HSE06+D3 gives C₅H₆N₄S (No. 4) a unit cell volume of 684.7 Å³ and a number of atoms in the cell of 64.
HSE06+D3 gives Ca1 O3 Sn2 (No. 62) a unit cell volume (24 atoms) of 437.2 Å³.
PBEsol predicts that Ag1 Ga1 Ge1 Se4 (No. 82) has a cell volume (14 atoms) of 341.2 Å³.
PET-MAD-S 1.6 (machine-learned potential) predicts that Cd2 Mg2 Se5 Zn1 (No. 160) has a unit cell volume (hexagonal axes) of 798.2 Å³ and a number of formula units Z of 3.
PBE gives Si8 Ti2 V1 W1 (No. 21) a cell volume V of 328.7 Å³ and a number of atoms in the cell of 24.
PBEsol gives C1 Mg1 Sc3 (No. 221) a volume of the conventional unit cell (5 atoms) of 95.64 Å³.
r2SCAN predicts that Cr2 S4 Zr1 (No. 12) has a volume of the conventional unit cell (Z = 2) of 260.3 Å³.
PBE gives hexagonal VB₂ a unit-cell volume of 23.55 Å³ and a number of formula units Z of 1.